Simulation summary

Pb₄CaTe₅ (I4/mmm, No. 139) / r2SCAN + SOC / magnitude of the valence-band spin splitting: 0.00 meV / α (VB spin splitting): 0.00 eV Å / energy separation of the spin-split conduction bands: 0.00 meV / CB spin-splitting coefficient α: 0.00 eV Å
SmHoCl3 (C2/m) / r2SCAN+rVV10 shifted to the HSE06 gap (remark: 4f levels left out) / calculated blueshift of the absorption onset from the bandgap: 0.15 eV / direct absorption edge (α = 10 μm⁻¹): 1.48 eV / theoretical maximum power conversion efficiency of a 0.5 μm thick solar cell from direct absorption: 28.5 %
Pd₂CaSr₂ (Immm, No. 71) / DFT (r2SCAN) / Drude plasma energy ħΩ_p: 3.38 eV / root-mean-square Fermi velocity: 5.49 ×10⁵ m/s / product of resistivity and mean free path: 24.3 ×10⁻¹⁶ Ω m² / ħω_p,min: 2.94 eV / max. plasma freq.: 3.86 eV / electrical resistivity times electron mean free path (ρ·λ) for transport along the best axis: 18.3 ×10⁻¹⁶ Ω m²
ZnZr₂N (Cmcm, No. 63) / DFT-PBEsol / average volume per atom: 15 A^3/atom
bcc Mo(100) grown on cubic PbS(100) / r2SCAN+rVV10 (remark: this method failed a lab check: work of separation) / work of separation per unit area: 2.64 J/m2
Fr2AgInI6 (Fm-3m) / r2SCAN+rVV10 / shortest In–I bond length: 2.93 Å / shortest Ag–I bond length: 2.98 Å / shortest Fr–I bond length: 4.18 Å
Ga₂Y₂ScN₅ (Imm2, No. 44) / PET-OMAD-S (machine-learned potential) / lowest q = 0 optical phonon frequency ν_opt (minus sign if imaginary): 53.64 1/cm
PaDy₃Rb₃S₈ (R3̄m, No. 166) / r2SCAN+rVV10 / average QTAIM charge of Rb: 0.81 e / average QTAIM charge of Dy: 1.97 e / average QTAIM charge of Pa: 2.23 e / average QTAIM charge of S: -1.32 e